Simulation summary

- orthorhombic CuLuS$_2$ (Pnma): HSE06 hybrid DFT unit cell volume (16 atoms) 322.1 Å³
- TaMo2C2 (C2/m): r2SCAN meta-GGA volume of the unit cell 119.5 Å³, number of formula units Z 2
- monoclinic Zn$_4$Pb$_3$Se$_7$ (Cm): r2SCAN meta-GGA volume of the unit cell 797.4 Å³, number of atoms in the cell 28
- monoclinic CdCu$_2$SiSeS$_3$ (Cm): r2SCAN meta-GGA unit cell volume 317.1 Å³, number of atoms in the cell 16
- BaPbZr2O6 (I-42m): DFT (PBEsol) cell volume V 285.0 Å³, number of atoms in the cell 20
- corundum-type Ta$_2$Mg$_4$O$_9$ (P$\bar{3}$c1): HSE06 hybrid DFT cell volume V (30 atoms) 322.8 Å³, volume per atom 10.76 Å³
- orthorhombic ScBiS$_3$ (Pnma): r2SCAN+rVV10 unit-cell volume (Z = 4) 444.8 Å³
- rhombohedral silver chromium diselenide (R$\bar{3}$m): DFT (PBE) unit-cell volume (hexagonal axes) 241.1 Å³, number of atoms in the cell 12
- rocksalt germanium monosulfide: PET-MAD-S 1.6 (machine-learned potential) unit cell volume (8 atoms) 159.1 Å³
- hexagonal Zn$_4$YAg (P6/mmm): r2SCAN meta-GGA conventional cell volume (Z = 1) 105.5 Å³
- orthorhombic Sc$_2$GeO$_5$ (Cmc2$_1$): HSE12 volume of the unit cell (32 atoms) 383.6 Å³, volume per atom 11.99 Å³
- tetragonal AgNiLaSi$_2$ (P4/nmm): r2SCAN+rVV10 volume of the unit cell (Z = 2) 175.8 Å³, volume per atom 17.58 Å³
- tetragonal Ca$_2$LiNTe (P4/mmm): PBEsol+D3 unit-cell volume 97.29 Å³, number of atoms in the cell 5
- rocksalt thulium arsenide: DFT (PBE) unit-cell volume 188.9 Å³, number of atoms in the cell 8
- MgSiO3 (P21): SCAN unit cell volume 135.1 Å³, number of atoms in the cell 10
- tetragonal AlNaGe (P4/nmm): RPBE conventional cell volume 134.9 Å³, number of formula units Z 2
- hexagonal Ni$_2$Co$_2$SiGe (P$\bar{6}$m2): PET-OMat-S (machine-learned potential) unit cell volume 67.57 Å³, number of atoms in the cell 6
- KAgC2 (P4/mmm): DFT-LDA cell volume (4 atoms) 87.99 Å³
- tetragonal V$_2$Ti$_3$MgSi$_2$O$_{16}$ (P$\bar{4}$): r2SCAN meta-GGA volume of the unit cell 520.1 Å³, number of formula units Z 1, volume per atom 21.67 Å³
- monoclinic ZnHgMg$_2$Se$_2$S$_2$ (C2): SCAN+rVV10 unit cell volume (16 atoms) 381.2 Å³
- hexagonal ZnCo$_6$As$_4$ (P$\bar{6}$m2): r2SCAN meta-GGA cell volume V (Z = 1) 138.7 Å³, volume per atom 12.61 Å³
- cubic Zn$_3$MgTe$_4$ (P$\bar{4}$3m): MACE-MPA-0+D3(BJ) (machine-learned potential) unit cell volume (8 atoms) 238.3 Å³
- Cs4ZnP2 (R-3m): r2SCAN+rVV10 volume of the conventional unit cell (hexagonal axes) 877.0 Å³, number of formula units Z 3, volume per atom 41.76 Å³
- tetragonal SrNa$_2$SbF (P4/mmm): DFT-LDA cell volume (5 atoms) 108.8 Å³, volume per atom 21.76 Å³